crystal & space group & method & largest atom-resolved magnetic moment [μ_B] & spontaneous magnetization [T] \\
\hline
Bi$_{12}$NiO$_{20}$ & C2 & r2SCAN+U & 1.93 & 0.00 \\